DFT results

With DFT-r2SCAN, we obtain for MnPt₅ (C2/m) a magnetic moment of 0.00 μB per atom.

Calculations on Mn₃Pt₅ (P2/m) ((001) biaxial strain, ε = +1%) with HISS yield a magnetic moment of 0.00 μB per atom.

With r2SCAN+U, we obtain for Mg₂VO₃ (C2/m) a magnetic moment of 0.00 μB per atom.

Calculations on a film with its surfaces parallel to the (110) planes of Co₄Cu (~12 Å thick ({210} of the parent cubic lattice), outermost Co replaced by Pt) with DFT-HSE06 yield a magnetic moment of 1.36 μB per atom.

Calculations on VFe₄ (I4/m) with DFT-r2SCAN yield a magnetic moment of 1.59 μB per atom.

Calculations on Nd₇B₈C₈Te₂SeS₂ (P1) with r2SCAN+rVV10 (remark: 4f moments left out) yield a magnetic moment of 0.00 μB per atom.

With DFT-PBEsol, we obtain for KGdTe₂ (R-3m) (uniaxial [1-100] strain of +1.5%, laterally clamped) a magnetic moment of 1.75 μB per atom.

Calculations on CeGdO2Te (I4mm) with DFT-r2SCAN yield a magnetic moment of 0.00 μB per atom.

With HSE06+D3, we obtain for Bi₄Te₃S₃ (R3m) a magnetic moment of 0.00 μB per atom.

With r2SCAN+U, we obtain for Sm₂MnScO₆ (P-1) (remark: 4f moments left out) a magnetic moment of 0.00 μB per atom.

With DFT-r2SCAN, we obtain for full-Heusler Co₂CrAl a magnetic moment of 0.75 μB per atom. In the lab, it shows a saturation moment per atom of 0.388 μB.

With DFT-r2SCAN, we obtain for Ba₂Co₄Ge₃As (Amm2) a magnetic moment of 0.00 μB per atom.

With r2SCAN+U, we obtain for PbCuP₂O₇ (P2₁/c) a magnetic moment of 0.00 μB per atom.

With r2SCAN+rVV10, we obtain for MoVSe4 (P-6m2) a magnetic moment of 0.17 μB per atom.

Calculations on Ir₆Zn (I4/mmm) with DFT-r2SCAN yield a magnetic moment of 0.00 μB per atom.

With r2SCAN+U, we obtain for CaCu₃Ni₂W₂O₁₂ (Pn-3) a magnetic moment of 0.00 μB per atom.

With r2SCANh, we obtain for Ca₁₅Zn₄GeO₂₀ (P1) a magnetic moment of 0.00 μB per atom.

With DFT-r2SCAN, we obtain for La₁₀Ga₃As₃ (P-62m) a magnetic moment of 0.05 μB per atom.

With DFT-r2SCAN, we obtain for TlBaHfTaO₆ (F-43m) a magnetic moment of 0.00 μB per atom.

With DFT-r2SCAN, we obtain for NbW₃C₃N (Pmm2) a magnetic moment of 0.00 μB per atom.

Calculations on K₂PuSnTe₄ (P2/m) with r2SCAN+rVV10 yield a magnetic moment of 0.00 μB per atom.

Calculations on ThMnSi₂ (Cmcm) with DFT-r2SCAN yield a magnetic moment of 0.00 μB per atom.

With DFT-PBEsol, we obtain for LaIrCoO₆ (P312) a magnetic moment of 0.29 μB per atom.

Calculations on Cs2Y2Ti3O10 (P-1) with r2SCAN+U+rVV10 yield a magnetic moment of 0.00 μB per atom.